Formula & Symmetry & Method & Result \\
\hline
Ca2TiO4 & Pnma & r²SCAN & percent change in lattice parameter a per 1% change in volume 0.48; per cent change in b-axis length for a unit-cell volume change of 1 per cent 0.34; percent c-axis strain at 1% volumetric strain 0.18 \\
YAl6 & P4/nbm & r²SCAN & average partial charge on yttrium by Bader partitioning 1.50 e; average partial charge on aluminum by Bader partitioning -0.15 e \\